Calculated properties

## MgCd₃Hg₂S₆ (P3m1, no. 156)
DFT (r2SCAN) results
cell volume (Z = 1): 302.0 Å³
volume per atom: 25.17 Å³

## MnPS3 (R-3)
r2SCAN+rVV10 results
unit cell volume (hexagonal axes, 30 atoms): 609.6 Å³

## La₈W₂Te₄SeS (C2/m, no. 12)
hybrid DFT (HSE06) results
unit cell volume: 1010 Å³
number of formula units Z: 2

## YCCl (P2₁/c, no. 14)
r2SCAN+rVV10 results
cell volume V: 239.5 Å³
number of formula units Z: 4

## Al₅N₂PSb₂ (Imm2, no. 44)
SevenNet-l3i5 (machine-learned potential) results
volume of the unit cell (20 atoms): 347.7 Å³
volume per atom: 17.38 Å³

## Ga₃PAs₂ (I4̄m2, no. 119)
MS1 results
volume of the conventional unit cell: 266.0 Å³
number of formula units Z: 2

## CaAg₃Ga₃ (P2₁/m, no. 11)
DFT (r2SCAN) results
cell volume: 266.1 Å³
number of formula units Z: 2

## ErRhZn (Pnma, no. 62)
DFT (PBE) results
unit-cell volume (Z = 4): 223.6 Å³

## Hf₃In₃Al₂ (P6̄2m, no. 189)
vdW-DF3-opt2 results
cell volume (Z = 1): 163.6 Å³
volume per atom: 20.45 Å³

## WSnS₄ (P6̄m2, no. 187)
r2SCAN+D3(BJ)-ATM results
unit cell volume (Z = 1): 121.8 Å³
volume per atom: 20.31 Å³

## CdGeO3 ilmenite (R-3)
hybrid DFT (HSE06) results
unit cell volume (hexagonal axes, Z = 6): 339.3 Å³

## MnNb₂N₃ (C2/m, no. 12)
DFT (r2SCAN) results
unit-cell volume: 254.2 Å³
number of atoms in the cell: 24

## BaPtN (P4₂/mmc, no. 131)
DFT (r2SCAN) results
unit cell volume: 125.8 Å³
number of formula units Z: 2
volume per atom: 20.96 Å³

## PbMg₄Te₃Se₂ (C2/m, no. 12)
PET-MAD-S 1.6 (machine-learned potential) results
unit cell volume: 512.5 Å³
number of formula units Z: 2

## Ba2HfZrO6 (P4/mmm)
DFT (PBE) results
cell volume V: 150.7 Å³
number of atoms in the cell: 10

## SrCaGe (Pnma, no. 62)
PET-OMat-S (machine-learned potential) results
volume of the unit cell (12 atoms): 371.9 Å³

## MgTi₆Ru₆Al₂Bi₂ (I4̄m2, no. 119)
DFT (PBEsol) results
volume of the conventional unit cell: 616.1 Å³
number of formula units Z: 2
volume per atom: 18.12 Å³

## TaGe2 (P6222)
PET-OMat-S (machine-learned potential) results
unit cell volume: 148.2 Å³
number of atoms in the cell: 9

## Mg₃ZnO₄ (P6̄m2, no. 187)
LAK results
unit cell volume (8 atoms): 89.66 Å³

## Ni₂CuSi (I4/mmm, no. 139)
DFT (PBEsol) results
volume of the conventional unit cell (Z = 2): 85.44 Å³
volume per atom: 10.68 Å³

## Mg₂PtSn (P6₃/mmc, no. 194)
DFT (PBEsol) results
volume of the conventional unit cell (Z = 2): 154.7 Å³

## Ga2AlP3 (P3m1)
DFT (PBE) results
unit cell volume (Z = 1): 125.1 Å³

## Au₅Cu₃ (I4mm, no. 107)
EAM (force field) results
cell volume: 242.3 Å³
number of formula units Z: 2
volume per atom: 15.15 Å³

## CaSnTe2 (P4/mmm)
PET-OMAD-S (machine-learned potential) results
cell volume V: 125.0 Å³
number of atoms in the cell: 4
volume per atom: 31.26 Å³

## K2TlCrF6 (Fm-3m)
MACE-MPA-0 (machine-learned potential) results
unit cell volume: 762.6 Å³
number of atoms in the cell: 40

## RhPtO₄ (Cmmm, no. 65)
DFT (PBE) results
volume of the unit cell (12 atoms): 131.3 Å³
volume per atom: 10.94 Å³

## Fe₈GaN₄ (I4/m, no. 87)
DFT (PBEsol) results
unit-cell volume: 240.8 Å³
number of atoms in the cell: 26
volume per atom: 9.262 Å³

## InGaV₂O₆ (Pna2₁, no. 33)
hybrid DFT (HSE06) results
unit cell volume (40 atoms): 448.4 Å³

## Ta₅Si (Cmmm, no. 65)
PET-OMAD-S (machine-learned potential) results
unit cell volume: 202.2 Å³
number of atoms in the cell: 12
volume per atom: 16.85 Å³

## cubic antiperovskite Na₃OBr
DFT (PBEsol) results
unit cell volume: 94.13 Å³
number of atoms in the cell: 5

## BaW4O12 (Im-3m)
DFT (r2SCAN) results
unit cell volume: 460.7 Å³
number of formula units Z: 2

## Li6TiSi2O9 (Cmc21)
DFT (r2SCAN) results
unit-cell volume (Z = 4): 730.1 Å³
volume per atom: 10.14 Å³